bromargyrite (silver bromide) by r2SCAN meta-GGA → cohesive energy 2.55 eV per atom [lab value: cohesive energy 477 kJ/mol (heats of formation)]
cubic diamond (carbon) by r2SCAN+rVV10 → cohesive energy 7.64 eV per atom [lab value: cohesive energy 711 kJ/mol (diamond, 0 K)]